Computed values

Formula & Symmetry & System & Theory & Volume V calculated within the local density approximation (LDA) [A^3/atom] & E_form calculated within the LDA [eV per atom] \\
\hline
Sc2NbC2 & P-3m1 & compare: elements & DFT (LDA) & 13.85 & -0.686 \\